Computed values

YWN₃ (Pm), +2.4% biaxial strain in the (001) plane / r2SCAN meta-GGA / longest Y–X distance (X = first-shell neighbor) 2.378 Å / lattice strain Δd/d0 of the (001) planes -1.869 %